| Formula | Space group | Method | Remark | Result |
|---|---|---|---|---|
| Cu<sub>2</sub>NiSnS<sub>4</sub> (copper nickel tin sulfide) | Fmm2, No. 42 | PET-OMat-S (machine-learned potential) | - | volume of the unit cell 616.8 Å³; number of formula units Z 4 |
| Al<sub>6</sub>Ge | Amm2, No. 38 | r²SCAN | - | unit cell volume 2653 Å³; number of atoms in the cell 154; volume per atom 17.23 Å³ |
| ordered Cd<sub>0.5</sub>Mg<sub>0.25</sub>Zn<sub>0.25</sub>Te | Fmm2, No. 42 | PET-OMat-S (machine-learned potential) | - | cell volume V 1091 Å³; number of atoms in the cell 32 |
| ordered NiGe<sub>0.5</sub>Si<sub>0.5</sub> | P2<sub>1</sub>, No. 4 | vdW-DF3-opt1 | - | cell volume 96.72 Å³; number of atoms in the cell 8 |
| CuAgBi2O4 | P1 | GGA-PBEsol | - | unit-cell volume 144.0 Å³; number of formula units Z 1 |
| breithauptite (nickel antimonide) | P6<sub>3</sub>/mmc, No. 194 | GGA-PBEsol | - | unit cell volume 67.31 Å³; number of formula units Z 2 |
| Sr<sub>2</sub>ZnMoO<sub>6</sub> | I4/m, No. 87 | r²SCAN | - | volume of the unit cell (Z = 2) 248.2 Å³ |
| Mg<sub>2</sub>Co<sub>3</sub>Cu<sub>3</sub>C<sub>2</sub> | P-4m2, No. 115 | r²SCAN | doubtful: a missing or small moment may come from starting with too little spin, or none | unit-cell volume 111.5 Å³; number of formula units Z 1; volume per atom 11.15 Å³ |
| ScTa<sub>2</sub>Ga<sub>4</sub> | I4/mmm, No. 139 | GGA-PBEsol | - | unit cell volume 238.1 Å³; number of atoms in the cell 14 |
| Zr<sub>6</sub>SiP<sub>2</sub> | P-62m, No. 189 | r²SCAN | - | volume of the unit cell (Z = 1) 171.5 Å³ |
| Y<sub>2</sub>TaNbO<sub>8</sub> | P2, No. 3 | SevenNet-l3i5 (machine-learned potential) | - | volume of the conventional unit cell 152.0 Å³; number of formula units Z 1 |
| RbMgAsBr<sub>3</sub>Cl<sub>3</sub> | P1, No. 1 | r2SCAN+SOC | - | cell volume V 290.5 Å³; number of formula units Z 1 |
| Zr2CN | Pnma | r²SCAN | - | unit-cell volume 201.4 Å³; number of formula units Z 4 |
| Pa<sub>2</sub>Os<sub>3</sub>Si | R-3m, No. 166 | r²SCAN | - | conventional cell volume (hexagonal axes, 18 atoms) 312.7 Å³ |
| Hg<sub>2</sub>Al<sub>2</sub>SeTe<sub>3</sub> | C2, No. 5 | r²SCAN | - | volume of the unit cell 490.0 Å³; number of formula units Z 2 |
| LiNiO2 | I41/amd | PET-OMAD-S (machine-learned potential) | - | unit cell volume 127.7 Å³; number of atoms in the cell 16; volume per atom 7.979 Å³ |